{"compound": "AgCs₃Ge₄", "space_group": "Pmmn, no. 59", "method": "r²SCAN", "unit cell volume (Z = 2) [Å³]": 592.4, "volume per atom [Å³]": 37.03}